{"formula": "amorphous ZrSi (atomic ratio Zr:Si = 78:22)", "xc": "r2SCAN meta-GGA", "remark": "a learned potential made the glass; this method failed its lab check", "total thermal conductivity λ at T = 100 K [W/mK]": 1.80, "total thermal conductivity λ at T = 150 K [W/mK]": 2.54, "total thermal conductivity λ at T = 200 K [W/mK]": 3.26, "total thermal conductivity λ at T = 250 K [W/mK]": 3.96, "total thermal conductivity λ at T = 400 K [W/mK]": 6.07, "total thermal conductivity λ at T = 500 K [W/mK]": 7.50}
{"formula": "amorphous NiTi (atomic ratio Ni:Ti = 65:35)", "xc": "r2SCAN meta-GGA", "remark": "a learned potential made the glass; some cells are partly ordered; this method failed its lab check", "total thermal conductivity λ at T = 100 K [W/mK]": 1.93, "total thermal conductivity λ at T = 150 K [W/mK]": 2.72, "total thermal conductivity λ at T = 200 K [W/mK]": 3.44, "total thermal conductivity λ at T = 250 K [W/mK]": 4.13, "total thermal conductivity λ at T = 400 K [W/mK]": 6.15, "total thermal conductivity λ at T = 500 K [W/mK]": 7.47}
{"formula": "amorphous ZrWAl (atomic ratio Zr:W:Al = 54:28:18)", "xc": "r2SCAN meta-GGA", "remark": "a learned potential made the glass; this method failed its lab check", "total thermal conductivity λ at T = 100 K [W/mK]": 1.91, "total thermal conductivity λ at T = 150 K [W/mK]": 2.71, "total thermal conductivity λ at T = 200 K [W/mK]": 3.48, "total thermal conductivity λ at T = 250 K [W/mK]": 4.25, "total thermal conductivity λ at T = 400 K [W/mK]": 6.58, "total thermal conductivity λ at T = 500 K [W/mK]": 8.15}